| Compound | Symmetry | Case | Theory | Largest spin moment on one atom [μB] |
|---|---|---|---|---|
| ordered MoS₀.₅Se₁.₅ | C2/m | same cell size and shape as Zr₂SSe₃ | HSE03 | 1.904 |
| CsMnAs | P4/nmm | - | PBEsol | 3.294 |
| AgCuAsO₄ | I4̄ | - | MGGAC | 0.704 |
| MnGe₂I₆ | C2/m | same cell size and shape as MgGe₂I₆ | r²SCAN+rVV10 | 4.633 |
| Sc₂NiAlO₆ | R3 | - | HSE06 | 1.202 |
| Eu₂SnSeTe₂ | Immm | - | PBEsol | 6.598 |
| H4NiO2Br2 | C2/m | - | HISS | 1.728 |
| K₂NaMnCl₆ | I4/m | - | r²SCAN | 3.746 |